Simulation summary

Formula  Space group  Case  Functional  Remark  Result
alpha-lithium aluminum oxide  -  -  HSE  -  theoretical E$_{gap}$ 8.42 eV
magnesium orthosilicate (Mg$_{2}$SiO$_{4}$)  P$\bar{3}$m1, No. 164  -  r²SCAN  -  F$_{vib}$(50 K) 87 meV atom⁻¹; F$_{vib}$(100 K) 87 meV atom⁻¹; F$_{vib}$(200 K) 82 meV atom⁻¹; F$_{vib}$(298 K) 71 meV atom⁻¹; F$_{vib}$(600 K) 6 meV atom⁻¹; F$_{vib}$(1000 K) -132 meV atom⁻¹
Hf$_{3}$S$_{2}$SeTe$_{3}$  R3, No. 146  freestanding sheet, 4 layers  HSEsol  -  surface IP 5.02 eV
Zr3SSe5  P3m1  at 2 GPa  rVV10  without LO-TO splitting  maximum zone-center phonon frequency (no LO-TO splitting) 305 cm^-1